DFT results

Calculations on a (100) slab of orthorhombic W3In2O12 with r²SCAN yield a r2SCAN E_ads(H2, molecular) of -0.17 eV.
Calculations on a (101) slab of TiTl2O3 (Pnma) with r²SCAN yield a r2SCAN E_ads(H2, molecular) of -0.09 eV.
With r²SCAN, we obtain for a (0001) slab of A-type La2O3 a r2SCAN E_ads(H2, molecular) of -0.06 eV.